Simulation summary

Rb3SiTe3 in C2/m, No. 12
functional: r2SCAN+rVV10
volume: 40.1 Å3/atom

chalcopyrite CuAlSe2
functional: an optimally tuned hybrid (PBE-based, with a spin-orbit correction)
calculated lowest direct band gap minus fundamental band gap from the optimally tuned hybrid: 0.00 eV

W2Cr3Fe in R-3m, No. 166
functional: r²SCAN
W 5d contribution to N(EF) in states per eV per W atom: 0.85
Cr 3d contribution to N(EF) in states per eV per Cr atom: 0.85
Fe 3d contribution to N(EF) in states per eV per Fe atom: 0.85

Li2CeMoO4 in I-4m2, No. 119
functional: HSE
calculated smallest valence-to-conduction band separation at the same k-point: 2.36 eV